Computed values

The N_O-Ga_In complex in c-indium oxide was studied in HSE06 (remark: the host may rearrange around Ga_In–N_O(+4)), where its transition level (+4/+3) above Ev equals 0.72 eV and its transition level (+4/+3) below Ec equals 1.88 eV.
B on Mg's site next to Ga on Mg's site in MgO in Fm-3m was studied in r2SCAN (remark: B_Mg–Ga_Mg(-2) has rearranged away from the named sites; B_Mg–Ga_Mg(-3) has rearranged away from the named sites; the host may rearrange around B_Mg–Ga_Mg(-3); some electrons of B_Mg–Ga_Mg(-3) may be the host's own), where its triple acceptor level (-2/-3) above Ev equals 5.67 eV.
Within r²SCAN with HSE06 band edges, interstitial Bi in BiTa7O19 in P-6c2 (remark: further charges may be stable) is found to have a transition level (+3/+1) above Ev of 3.37 eV, a transition level (+3/+1) below Ec of 1.05 eV, a donor level (+1/0) above Ev of 3.58 eV, a donor level (+1/0) below Ec of 0.83 eV, an acceptor level (0/-1) above Ev of 3.85 eV and an acceptor level (0/-1) below Ec of 0.57 eV.
The V_La defect in La2O5Pd2 in P42/m, tetragonal was studied in HSE06, where its triple acceptor level (-2/-3) above Ev equals 1.02 eV and its triple acceptor level (-2/-3) below Ec equals 1.86 eV.
The Zn_Si-Sb_Si complex in diamond cubic silicon was studied in HSE06 (remark: at or just beyond a band edge in HSE06), where its donor level (+1/0) above Ev equals -0.03 eV and its donor level (+1/0) below Ec equals 1.17 eV.
The V_O-N_O complex in alpha-alumina in R-3c, rhombohedral was studied in HSE06 (remark: at or just beyond a band edge in HSE06), where its transition level (-1/-3) above Ev equals 8.23 eV and its transition level (-1/-3) below Ec equals -0.12 eV.
Pd on Na's site in Na2PdO2 in Immm was studied in r²SCAN with HSE06 band edges, where its acceptor level (0/-1) above Ev equals 1.77 eV and its acceptor level (0/-1) below Ec equals 1.34 eV.
The Sn_Sb defect in AgCaSbTe3 in P21/m, monoclinic was studied in r²SCAN+rVV10 with HSE06 band edges, where its acceptor level (0/-1) above Ev equals 0.00 eV and its acceptor level (0/-1) below Ec equals 1.21 eV.